DFT results

Within HSE06+SOC, conduction-band electrons in IrTaSi [#62] is found to have a Seebeck coefficient at 900 K (doping 1e+18 per cm³) of -8 μV/K, a Seebeck coefficient at 900 K (doping 1e+19 per cm³) of -8 μV/K, a Seebeck coefficient at 900 K (doping 1e+20 per cm³) of -9 μV/K and a Seebeck coefficient at 900 K (doping 1e+21 per cm³) of -15 μV/K.
Holes in the valence band of TiZrO₄ [#1] was studied in r2SCAN+SOC, where its Seebeck coefficient at 900 K (doping 1e+18 per cm³) equals 804 μV/K, its Seebeck coefficient at 900 K (doping 1e+19 per cm³) equals 606 μV/K, its Seebeck coefficient at 900 K (doping 1e+20 per cm³) equals 408 μV/K and its Seebeck coefficient at 900 K (doping 1e+21 per cm³) equals 221 μV/K.
Within r2SCAN+SOC, holes in the valence band of kesterite-type ZnCu₂GeSe₄ (remark: The undoped crystal's own electrons and holes change the coefficient by 10 μV/K or more up to 10¹⁹ per cm³ at 600 K and up to 10²⁰ at 900 K, and the second set's often at heavier doping and lower temperature too. Those values, of which some even have their sign reversed, hang on the gap, and on giving electrons and holes the same relaxation time. r2SCAN usually makes a gap too narrow. HSE06 gives these bands a gap of 0.99 eV) is found to have a Seebeck coefficient at 900 K (doping 1e+18 per cm³) of -110 μV/K, a Seebeck coefficient at 900 K (doping 1e+19 per cm³) of 79 μV/K, a Seebeck coefficient at 900 K (doping 1e+20 per cm³) of 309 μV/K and a Seebeck coefficient at 900 K (doping 1e+21 per cm³) of 155 μV/K.
Within r2SCAN+SOC, conduction-band electrons in Li₂TeO₃ [#15] is found to have a Seebeck coefficient at 900 K (doping 1e+18 per cm³) of -721 μV/K, a Seebeck coefficient at 900 K (doping 1e+19 per cm³) of -522 μV/K, a Seebeck coefficient at 900 K (doping 1e+20 per cm³) of -324 μV/K and a Seebeck coefficient at 900 K (doping 1e+21 per cm³) of -129 μV/K.
Within r2SCAN+SOC, holes in the valence band of tetragonal CsN₃ (remark: The holes are so heavy that they may hop rather than move in bands, which the calculation assumes) is found to have a Seebeck coefficient at 900 K (doping 1e+18 per cm³) of 899 μV/K, a Seebeck coefficient at 900 K (doping 1e+19 per cm³) of 700 μV/K, a Seebeck coefficient at 900 K (doping 1e+20 per cm³) of 502 μV/K and a Seebeck coefficient at 900 K (doping 1e+21 per cm³) of 304 μV/K.
Within HSE06+SOC, holes in the valence band of Ge₂Sb₂Te₅ [#8] is found to have a Seebeck coefficient at 900 K (doping 1e+18 per cm³) of -40 μV/K, a Seebeck coefficient at 900 K (doping 1e+19 per cm³) of -36 μV/K, a Seebeck coefficient at 900 K (doping 1e+20 per cm³) of 13 μV/K and a Seebeck coefficient at 900 K (doping 1e+21 per cm³) of 96 μV/K.
Within HSE06+SOC, holes in the valence band of KN₃H₈ [#20] is found to have a Seebeck coefficient at 900 K (doping 1e+18 per cm³) of 832 μV/K, a Seebeck coefficient at 900 K (doping 1e+19 per cm³) of 633 μV/K, a Seebeck coefficient at 900 K (doping 1e+20 per cm³) of 435 μV/K and a Seebeck coefficient at 900 K (doping 1e+21 per cm³) of 235 μV/K.
Within HSE06+SOC, electrons in Bi4MgO8 [P-1] is found to have a Seebeck coefficient at 900 K (doping 1e+18 per cm³) of -666 μV/K, a Seebeck coefficient at 900 K (doping 1e+19 per cm³) of -468 μV/K, a Seebeck coefficient at 900 K (doping 1e+20 per cm³) of -273 μV/K and a Seebeck coefficient at 900 K (doping 1e+21 per cm³) of -101 μV/K.
Conduction-band electrons in beta-AlCaNaF₆ was studied in HSE06+SOC, where its Seebeck coefficient at 900 K (doping 1e+18 per cm³) equals -567 μV/K, its Seebeck coefficient at 900 K (doping 1e+19 per cm³) equals -370 μV/K and its Seebeck coefficient at 900 K (doping 1e+20 per cm³) equals -183 μV/K.
Holes in the valence band of C₈H₄O₄Sn [#5] was studied in r2SCAN+SOC (remark: The holes are so heavy that they may hop rather than move in bands, which the calculation assumes), where its Seebeck coefficient at 900 K (doping 1e+18 per cm³) equals 762 μV/K, its Seebeck coefficient at 900 K (doping 1e+19 per cm³) equals 564 μV/K, its Seebeck coefficient at 900 K (doping 1e+20 per cm³) equals 364 μV/K and its Seebeck coefficient at 900 K (doping 1e+21 per cm³) equals 155 μV/K.
Conduction-band electrons in langasite-type Ga₂Ba₃Ge₄O₁₄ was studied in HSE06+SOC, where its Seebeck coefficient at 900 K (doping 1e+18 per cm³) equals -510 μV/K, its Seebeck coefficient at 900 K (doping 1e+19 per cm³) equals -314 μV/K and its Seebeck coefficient at 900 K (doping 1e+20 per cm³) equals -138 μV/K.
Conduction-band electrons in SrP₂ [#14] was studied in r2SCAN+SOC (remark: The undoped crystal's own electrons and holes change the coefficient by 10 μV/K or more up to 10¹⁸ per cm³ at 900 K, and the second set's often at heavier doping and lower temperature too. Those values hang on the gap, and on giving electrons and holes the same relaxation time. r2SCAN usually makes a gap too narrow. HSE06 gives these bands a gap of 1.44 eV), where its Seebeck coefficient at 900 K (doping 1e+18 per cm³) equals -588 μV/K, its Seebeck coefficient at 900 K (doping 1e+19 per cm³) equals -440 μV/K, its Seebeck coefficient at 900 K (doping 1e+20 per cm³) equals -257 μV/K and its Seebeck coefficient at 900 K (doping 1e+21 per cm³) equals -122 μV/K.
Conduction-band electrons in InMg₂PN₄ [#31] was studied in r2SCAN+SOC, where its Seebeck coefficient at 900 K (doping 1e+18 per cm³) equals -486 μV/K, its Seebeck coefficient at 900 K (doping 1e+19 per cm³) equals -292 μV/K and its Seebeck coefficient at 900 K (doping 1e+20 per cm³) equals -122 μV/K.
Within r2SCAN+SOC, holes in the valence band of KSrAsO₄·8H₂O [#109] (remark: The holes are so heavy that they may hop rather than move in bands, which the calculation assumes) is found to have a Seebeck coefficient at 900 K (doping 1e+18 per cm³) of 832 μV/K, a Seebeck coefficient at 900 K (doping 1e+19 per cm³) of 634 μV/K, a Seebeck coefficient at 900 K (doping 1e+20 per cm³) of 436 μV/K and a Seebeck coefficient at 900 K (doping 1e+21 per cm³) of 235 μV/K.
Within HSE06+SOC, conduction-band electrons in SrBaNF [#160] is found to have a Seebeck coefficient at 900 K (doping 1e+18 per cm³) of -648 μV/K, a Seebeck coefficient at 900 K (doping 1e+19 per cm³) of -452 μV/K, a Seebeck coefficient at 900 K (doping 1e+20 per cm³) of -276 μV/K and a Seebeck coefficient at 900 K (doping 1e+21 per cm³) of -136 μV/K.
Within HSE06+SOC, conduction-band electrons in CrZnO₄ [#63] is found to have a Seebeck coefficient at 900 K (doping 1e+18 per cm³) of -794 μV/K, a Seebeck coefficient at 900 K (doping 1e+19 per cm³) of -596 μV/K, a Seebeck coefficient at 900 K (doping 1e+20 per cm³) of -398 μV/K and a Seebeck coefficient at 900 K (doping 1e+21 per cm³) of -210 μV/K.